First-principles data

Crystal  Space group  Case  Theory  Remark  Result
BaGa2Se4  Cccm  Se vacancy, site 8l at 0.24 0.91 0  HSE06  -  transition level above valence band (+2/+1) 1.08 eV; transition level below conduction band (+2/+1) 1.73 eV; transition level above valence band (+1/0) 1.20 eV; transition level below conduction band (+1/0) 1.61 eV; transition level above valence band (0/-1) 2.80 eV; transition level below conduction band (0/-1) 0.01 eV
CaNi₂In₉  P6/mmm  -  r²SCAN  -  interband ε2 (3 eV) 14; interband ε2 (5 eV) 3.8
AlNb2O6  P42/mnm  -  r²SCAN  -  volume 10.7 Å³/atom
Cs₃YF₆  P2₁/c  -  r²SCAN  -  field gradient Vzz (Y) 1.39 ×10²¹ V/m²; field gradient's asymmetry (Y) 0.20
Mn3TiS6  R3  -  r²SCAN  -  log moment slope with log volume 0.29; hydrostatic bulk modulus 84.4 GPa
GdPt₃Ge  P4mm  -  PBEsol  -  net moment 1.40 μB/atom
LaAgSn2  P4/nmm  -  r²SCAN  -  reflectance (450 nm) 48 %; reflectance (550 nm) 50 %; reflectance (633 nm) 52 %; reflectance (650 nm) 54 %
LaRh₂Bi  Pnma  -  r²SCAN  -  states at the Fermi level per eV per atom of its element (La 5d) 0.68; states at the Fermi level per eV per atom of its element (La 4f) 0.077; states at the Fermi level per eV per atom of its element (Rh 4d) 0.75; states at the Fermi level per eV per atom of its element (Bi 6s) 0.032; states at the Fermi level per eV per atom of its element (Bi 6p) 0.56
Ba6P3O  Cmc21  -  r2SCAN+rVV10  -  energy of formation -1.47 eV/atom
C₁₄H₆K₂O₁₈Tb₂ (0 0 1) surface  P-1  K termination above O, from the bulk band edges  HSE06  4f levels left out  surface ionization energy 7.53 eV
Ti₂GeN  P6₃/mmc  -  r²SCAN  -  shear modulus 95 GPa; Young's modulus 242 GPa
CsV3O6(SeO3)2  P63  -  r²SCAN  -  isochoric specific heat at 298 K 0.516 J/(g K)
Ni₆Au₂NS  R-3m  -  r²SCAN  -  volume 12.2 Å³/atom
Al₄GeO₈  C2/m  self-localized electron  r²SCAN  -  trapping energy 0.29 eV; level below conduction band 2.05 eV; distortion energy 1.76 eV; hopping barrier 0.29 eV
TaIr₂Zn  I4/mmm  -  r²SCAN  -  shear modulus 113 GPa; Young's modulus 297 GPa
Nb2VRu  P4/mmm  -  r²SCAN  -  absorption of a small sphere in water (400 to 700 nm) 9.7 μm²/μm³; absorption of a small sphere in water (700 to 1350 nm) 3.2 μm²/μm³